rhombohedral Lu<sub>2</sub>GeBr<sub>2</sub> [No. 166] by HSE06 -> calculated electronic band gap 0.5 eV
La2CuBi4 [P-4m2] by r2SCAN -> calculated electronic band gap 0.0 eV
monoclinic C<sub>7</sub>H<sub>12</sub>Cl<sub>6</sub>N<sub>6</sub>O<sub>6</sub> [No. 5] by r²SCAN0 -> calculated electronic band gap 6.5 eV
monoclinic CsK<sub>2</sub>InO<sub>3</sub> [No. 12] by r2SCAN -> calculated electronic band gap 2.7 eV
orthorhombic Cr<sub>5</sub>Al [No. 65] by HSE06 -> calculated electronic band gap 0.0 eV
tetragonal CuAu<sub>3</sub>Ga<sub>2</sub>Al<sub>2</sub>Te<sub>8</sub> [No. 81] by HSE06 -> calculated electronic band gap 1.0 eV
HfSe<sub>0.75</sub>S<sub>2.25</sub> [No. 11], randomly substituted solid solution by HSE06 -> calculated electronic band gap 1.8 eV
rhombohedral PbSnPoSe [No. 160] by HSE06 -> calculated electronic band gap 0.3 eV
rhombohedral CuO<sub>2</sub> (copper dioxide) [No. 166] by r²SCAN+D3(BJ) -> calculated electronic band gap 0.0 eV
orthorhombic La<sub>3</sub>FeC<sub>3</sub>(001) [No. 63], 5.4 Å film by HSE06 -> calculated electronic band gap 0.0 eV
C9H7BrO2 [P1] by HSE06 -> calculated electronic band gap 3.6 eV
rhombohedral Mg<sub>7</sub>Hf(BO<sub>3</sub>)<sub>6</sub> [No. 148] by HSE06 -> calculated electronic band gap 6.4 eV
trigonal ErInSnCl<sub>6</sub> [No. 149] by HSE06 (remark: 4f levels left out) -> calculated electronic band gap 4.0 eV
monoclinic RhAs<sub>2</sub> (rhodium diarsenide) [No. 14] by r2SCAN -> calculated electronic band gap 0.4 eV; vs expt.: optical gap = 1.15 eV (powder, 298 K, diffuse reflectance)
monoclinic Hf<sub>3</sub>SnS<sub>8</sub> [No. 3] by PBEsol+D3(BJ)-ATM (remark: doubtful: the gap is so narrow that the bands may be crossed or inverted) -> calculated electronic band gap 0.1 eV
rhombohedral SrPd<sub>3</sub>PtAg [No. 160] by r²SCAN+SOC -> calculated electronic band gap 0.0 eV
orthorhombic Ti<sub>3</sub>NTe [No. 63] by HSE06 -> calculated electronic band gap 0.0 eV
monoclinic In<sub>3</sub>AlNP<sub>3</sub> [No. 8], +3.6% shear strain between [001] and [010] by r²SCAN+D3(BJ)-ATM -> calculated electronic band gap 0.0 eV
cubic Sr<sub>2</sub>ScVO<sub>6</sub> [No. 225] by HSE06 -> calculated electronic band gap 2.7 eV
triclinic PaBr<sub>11</sub> [No. 2] by r²SCAN+rVV10 -> calculated electronic band gap 2.0 eV
rhombohedral vanadium trioxide by HSEsol (remark: doubtful) -> calculated electronic band gap 0.8 eV; vs expt.: V2O3 (phase not stated): band gap = 0.66 eV (low-temperature insulating phase)
Rb3Ba2RuO6 [C2/m] by HSE06 -> calculated electronic band gap 2.9 eV
orthorhombic ZnHg<sub>3</sub>S<sub>3</sub>Te [No. 31] by HSEsol -> calculated electronic band gap 0.8 eV
orthorhombic BiNb<sub>4</sub>Se<sub>8</sub> [No. 44] by HSE06 -> calculated electronic band gap 0.0 eV
γ-diindium triselenide [No. 169] by r²SCAN+rVV10 -> calculated electronic band gap 1.5 eV; vs expt.: band gap = 1.81 eV (γ)
rhombohedral CsVF<sub>6</sub> (cesium hexafluorovanadate(V)) [No. 166] by HSE06 -> calculated electronic band gap 5.1 eV
rhombohedral BaSr<sub>8</sub>As<sub>6</sub> [No. 148] by HSE06 -> calculated electronic band gap 1.3 eV
orthorhombic Bi<sub>2</sub>HgPuO<sub>8</sub> [No. 65] by HSE06 -> calculated electronic band gap 0.0 eV
orthorhombic Li<sub>9</sub>BiSb<sub>2</sub> [No. 71], -0.75% biaxial strain in the (001) plane by GW (G0W0 from r²SCAN) (remark: doubtful: the k-mesh, or the interpolation on it, may be too coarse) -> calculated electronic band gap 1.1 eV
orthorhombic Ta<sub>3</sub>NbW<sub>2</sub>Ru<sub>2</sub> [No. 25] by HISS+SOC -> calculated electronic band gap 0.0 eV
tetragonal MnAl<sub>2</sub>Te<sub>4</sub> [No. 121] by HSE06 -> calculated electronic band gap 2.0 eV
Fr4ClBr3 [Pm-3m] by optB88-vdW -> calculated electronic band gap 3.8 eV